Computed values

ZnAl (Cm)
functional: DFT (r2SCAN)
λ_dip (reflectance): 630 nm
minimum reflectance of the dip: 73 %